Task: estimate the r2SCAN result for the (011̄2) surface of rhombohedral Ni₂ScSn₂Zr [#160] (nonmagnetic calculation).
Answer: surface energy 1.6 J m-2

Q: What does r2SCAN give for the (0001) surface of rhombohedral LiNdSSe [#160]?
A: The surface energy is 0.3 J m-2.

Task: estimate the PET-OMat-S (machine-learned potential) result for the (0001) surface of hcp Au [P63/mmc] (7.2 Å film).
Answer: surface energy 0.6 J m-2
When Au (Fm-3m) is measured, the mean surface energy is 1.4 J/m² (solid-vapor).

Task: estimate the PBEsol result for the (100) surface of CoAuSi2 [Pmn21] (10.5 Å film) (remark: doubtful: it includes the strain energy of another functional's geometry).
Answer: surface energy 1.8 J m-2

Task: estimate the LDA result for the (112̄0) surface of trigonal AlGaInSb₃ [#156] (thickness t = 6.6 Å) (remark: doubtful: it includes the strain energy of another functional's geometry).
Answer: surface energy 0.6 J m-2

Q: What does PET-OMat-S (machine-learned potential) give for the (112̄0) surface of trigonal AlGa₂P₂Sb [#156] (thickness t = 4.0 Å)?
A: The surface energy is 0.5 J m-2.

Q: What does PET-OMat-S (machine-learned potential) give for the (112̄0) surface of trigonal CdMgS₄Zn₂ [#156] (thickness t = 3.9 Å)?
A: The surface energy is 0.3 J m-2.

Task: estimate the r2SCAN+SOC result for the (112̄0) surface of hexagonal N₂NbTa [#187] (thickness t = 8.9 Å) (remark: doubtful: it includes the strain energy of another functional's geometry).
Answer: surface energy 2.8 J m-2

Q: What does r2SCAN give for the (100) surface of Ba2CaPd2 [P4/mbm] (another cut)?
A: The surface energy is 0.5 J m-2.

Task: estimate the r2SCAN+rVV10 result for the (101̄0) surface of trigonal O₅SiW [#150].
Answer: surface energy 1.2 J m-2

Q: What does r2SCAN give for the (101) surface of BeH2 [I-42d] (another cut) (remark: may be polar)?
A: The surface energy is 1.6 J m-2.

Task: estimate the r2SCAN+rVV10 result for the (331) surface of HfMoTc2 [Fm-3m].
Answer: surface energy 3.4 J m-2

Task: estimate the r2SCAN result for the (102) surface of tetragonal Pt₂Si₂Tm [#139].
Answer: surface energy 1.3 J m-2

Q: What does PBE give for the (10-10) surface of Ca2PbF6 [P-3m1] (10.4 Å film)?
A: The surface energy is 0.5 J m-2.

Q: What does PBEsol give for the (110) surface of LiNiAl2 [Fm-3m] (8.3 Å film) (remark: doubtful: it includes the strain energy of another functional's geometry)?
A: The surface energy is 1.4 J m-2.

Task: estimate the MACE-MPA-0+D3(BJ) (machine-learned potential) result for the (100) surface of monoclinic gallium niobate [#12] (thickness t = 17.9 Å).
Answer: surface energy 1.4 J m-2